{"formula": "Zr4S5Se3", "sg": "Pm, #6", "xc": "r²SCAN+D3(BJ)-ATM+SOC", "cell volume [Å³]": 289.6, "number of formula units Z": 1}
{"formula": "W2MoCo", "sg": "R-3m, #166", "xc": "DFT-r2SCAN", "cell volume (hexagonal axes, Z = 3) [Å³]": 179.4, "volume per atom [Å³]": 14.95}
{"formula": "zinc-blende GaP", "sg": "F-43m, #216", "xc": "DFT-r2SCAN", "unit cell volume (8 atoms) [Å³]": 164.5}
{"formula": "TaTiAu8", "sg": "Cmmm, #65", "xc": "DFT-PBEsol", "cell volume V [Å³]": 337.6, "number of atoms in the cell": 20}